{"formula": "Hg3Tl4", "sg": "I-43d", "xc": "PBEsol, quasi-harmonic to first order", "α_L (directional mean, 300 K, PBEsol) [×10⁻⁶ K⁻¹]": 34.4, "mode-averaged Grüneisen parameter at room temperature calculated with the PBEsol functional": 2.21, "(∂P/∂T)_V at room temperature from PBEsol [MPa/K]": 3.35}
{"formula": "B₂Nb", "sg": "#166", "xc": "PBEsol, quasi-harmonic to first order", "α_L (directional mean, 300 K, PBEsol) [×10⁻⁶ K⁻¹]": 4.8, "PBEsol mean coefficient of linear thermal expansion (CLTE) between 300 and 1000 K [×10⁻⁶ K⁻¹]": 6.4, "mode-averaged Grüneisen parameter at room temperature calculated with the PBEsol functional": 1.43, "measured": "B2Nb (P6/mmm): linear thermal expansion coefficient = 8 10⁻⁶/K (300 to 1300 K)"}
{"formula": "AuLaY", "sg": "#62", "xc": "PBEsol, quasi-harmonic to first order", "α_L (directional mean, 300 K, PBEsol) [×10⁻⁶ K⁻¹]": 9.3, "PBEsol mean coefficient of linear thermal expansion (CLTE) between 300 and 1000 K [×10⁻⁶ K⁻¹]": 9.7, "mode-averaged Grüneisen parameter at room temperature calculated with the PBEsol functional": 1.10, "(∂P/∂T)_V at room temperature from PBEsol [MPa/K]": 1.66}
{"formula": "N₅Ta₄", "sg": "#87", "xc": "PBEsol, quasi-harmonic to first order", "α_L (directional mean, 300 K, PBEsol) [×10⁻⁶ K⁻¹]": 5.2, "PBEsol mean coefficient of linear thermal expansion (CLTE) between 300 and 1000 K [×10⁻⁶ K⁻¹]": 6.3, "mode-averaged Grüneisen parameter at room temperature calculated with the PBEsol functional": 1.69, "(∂P/∂T)_V at room temperature from PBEsol [MPa/K]": 4.73}
{"formula": "H₄HfMg", "sg": "#166", "xc": "PBEsol, quasi-harmonic to first order", "α_L (directional mean, 300 K, PBEsol) [×10⁻⁶ K⁻¹]": 10.7, "PBEsol mean coefficient of linear thermal expansion (CLTE) between 300 and 1000 K [×10⁻⁶ K⁻¹]": 16.6, "mode-averaged Grüneisen parameter at room temperature calculated with the PBEsol functional": 1.41}
{"formula": "AlO₅PmSr₂", "sg": "#99", "xc": "PBEsol, quasi-harmonic to first order", "α_L (directional mean, 300 K, PBEsol) [×10⁻⁶ K⁻¹]": 11.6, "PBEsol mean coefficient of linear thermal expansion (CLTE) between 300 and 1000 K [×10⁻⁶ K⁻¹]": 12.9, "mode-averaged Grüneisen parameter at room temperature calculated with the PBEsol functional": 1.76}
{"formula": "HfN₃Zr", "sg": "#12", "xc": "PBEsol, quasi-harmonic to first order", "α_L (directional mean, 300 K, PBEsol) [×10⁻⁶ K⁻¹]": 7.3, "PBEsol mean coefficient of linear thermal expansion (CLTE) between 300 and 1000 K [×10⁻⁶ K⁻¹]": 8.4, "mode-averaged Grüneisen parameter at room temperature calculated with the PBEsol functional": 1.71}
{"formula": "Al₂NiSc", "sg": "#63", "xc": "PBEsol, quasi-harmonic to first order", "α_L (directional mean, 300 K, PBEsol) [×10⁻⁶ K⁻¹]": 10.6, "PBEsol mean coefficient of linear thermal expansion (CLTE) between 300 and 1000 K [×10⁻⁶ K⁻¹]": 11.5, "mode-averaged Grüneisen parameter at room temperature calculated with the PBEsol functional": 1.46}
{"formula": "D024 Pt₃Ti", "xc": "PBEsol, quasi-harmonic to first order", "α_L (directional mean, 300 K, PBEsol) [×10⁻⁶ K⁻¹]": 8.6, "PBEsol mean coefficient of linear thermal expansion (CLTE) between 300 and 1000 K [×10⁻⁶ K⁻¹]": 8.8, "mode-averaged Grüneisen parameter at room temperature calculated with the PBEsol functional": 2.50, "(∂P/∂T)_V at room temperature from PBEsol [MPa/K]": 6.74}
{"formula": "BRh", "sg": "#194", "xc": "PBEsol, quasi-harmonic to first order", "α_L (directional mean, 300 K, PBEsol) [×10⁻⁶ K⁻¹]": 7.5, "PBEsol mean coefficient of linear thermal expansion (CLTE) between 300 and 1000 K [×10⁻⁶ K⁻¹]": 8.8, "mode-averaged Grüneisen parameter at room temperature calculated with the PBEsol functional": 1.99, "(∂P/∂T)_V at room temperature from PBEsol [MPa/K]": 6.54}
{"formula": "Er₃Sc", "sg": "#221", "xc": "PBEsol, quasi-harmonic to first order", "α_L (directional mean, 300 K, PBEsol) [×10⁻⁶ K⁻¹]": 11.1, "PBEsol mean coefficient of linear thermal expansion (CLTE) between 300 and 1000 K [×10⁻⁶ K⁻¹]": 12.1, "mode-averaged Grüneisen parameter at room temperature calculated with the PBEsol functional": 1.00, "(∂P/∂T)_V at room temperature from PBEsol [MPa/K]": 1.53}
{"formula": "La3CdO", "sg": "Pm-3m", "xc": "PBEsol, quasi-harmonic to first order", "α_L (directional mean, 300 K, PBEsol) [×10⁻⁶ K⁻¹]": 10.6, "PBEsol mean coefficient of linear thermal expansion (CLTE) between 300 and 1000 K [×10⁻⁶ K⁻¹]": 11.4, "mode-averaged Grüneisen parameter at room temperature calculated with the PBEsol functional": 1.36, "(∂P/∂T)_V at room temperature from PBEsol [MPa/K]": 2.16}
{"formula": "rock-salt LaS", "sg": "Fm-3m", "xc": "PBEsol, quasi-harmonic to first order", "α_L (directional mean, 300 K, PBEsol) [×10⁻⁶ K⁻¹]": 9.2, "PBEsol mean coefficient of linear thermal expansion (CLTE) between 300 and 1000 K [×10⁻⁶ K⁻¹]": 9.9, "mode-averaged Grüneisen parameter at room temperature calculated with the PBEsol functional": 1.52, "(∂P/∂T)_V at room temperature from PBEsol [MPa/K]": 2.43, "measured": "linear thermal expansion coefficient = 11.6 10⁻⁶/K (300 K)"}
{"formula": "Cl₆ErPm", "sg": "#174", "xc": "PBEsol, quasi-harmonic to first order", "α_L (directional mean, 300 K, PBEsol) [×10⁻⁶ K⁻¹]": 20.6, "mode-averaged Grüneisen parameter at room temperature calculated with the PBEsol functional": 1.40}
{"formula": "Ga₂Mg₅Pb", "sg": "#140", "xc": "PBEsol, quasi-harmonic to first order", "α_L (directional mean, 300 K, PBEsol) [×10⁻⁶ K⁻¹]": 20.4, "mode-averaged Grüneisen parameter at room temperature calculated with the PBEsol functional": 1.33, "(∂P/∂T)_V at room temperature from PBEsol [MPa/K]": 2.44}
{"formula": "Mo3Al8", "sg": "C2/m", "xc": "PBEsol, quasi-harmonic to first order", "α_L (directional mean, 300 K, PBEsol) [×10⁻⁶ K⁻¹]": 8.5, "PBEsol mean coefficient of linear thermal expansion (CLTE) between 300 and 1000 K [×10⁻⁶ K⁻¹]": 9.3, "mode-averaged Grüneisen parameter at room temperature calculated with the PBEsol functional": 1.54, "(∂P/∂T)_V at room temperature from PBEsol [MPa/K]": 3.71}